Simulation summary

Na2Ba2Mg15 in R-3m was studied in r2SCAN+rVV10, where its volume of the unit cell (hexagonal axes) equals 1557 Å³ and its number of formula units Z equals 3.
RbNiNb2O7 in Pmc21 was studied in PBE+U, where its unit cell volume equals 312.6 Å³, its number of atoms in the cell equals 22 and its volume per atom equals 14.21 Å³.
SrBiTe in Pmn2₁, orthorhombic was studied in r2SCAN meta-GGA, where its volume of the conventional unit cell (Z = 4) equals 451.0 Å³.
Within DFT (PBE), Ga₄Sb₃P in P4̄3m, cubic is found to have a cell volume of 220.8 Å³ and a number of formula units Z of 1.
Within SCAN, BaPbHf₂O₆ in Pmm2, orthorhombic is found to have a volume of the unit cell (10 atoms) of 141.6 Å³.
Bi₂NiO₅ in P2₁2₁2₁, orthorhombic was studied in r2SCAN+U+rVV10, where its cell volume equals 404.8 Å³ and its number of atoms in the cell equals 32.
Within DFT (PBE), InAlN2 in R3m is found to have a conventional cell volume (hexagonal axes, 24 atoms) of 318.6 Å³.
aluminum monotelluride in R3m, rhombohedral was studied in rev-vdW-DF2, where its unit cell volume (hexagonal axes) equals 375.6 Å³ and its number of atoms in the cell equals 12.
Within r2SCAN meta-GGA, Sc₃SbTe₂ in Immm, orthorhombic is found to have a conventional cell volume (Z = 2) of 306.4 Å³.
CaCuSnS₂ in P4/nmm, tetragonal was studied in r2SCAN meta-GGA, where its unit-cell volume (Z = 2) equals 219.2 Å³.
Within r2SCAN meta-GGA, CuPt2NiAl4 in Cmmm is found to have a cell volume V (16 atoms) of 214.0 Å³.
scandium(III) telluride in R3̄m, rhombohedral was studied in DFT-LDA, where its conventional cell volume (hexagonal axes) equals 411.1 Å³ and its number of atoms in the cell equals 15.